Pb15Zr16RuO48 (P1); r2SCAN (remark: the magnetic order is undecided); net moment per formula unit 2.00 μB